Q: What does r2SCAN+rVV10 shifted to the HSE06 gap give for C$_{8}$H$_{2}$ClIN$_{2}$S$_{2}$Se$_{2}$ (space group No. 7)?
A: The theoretical absorption onset energy minus bandgap is 0.35 eV, the photon energy hν at the 10 per micron onset of direct absorption is 2.40 eV, the optical absorption coefficient for vertical transitions at a wavelength of 589 nm is 0.00 per μm and the maximum theoretical PV efficiency for a 0.5-micrometer-thick absorber (direct absorption only) is 12.2 %.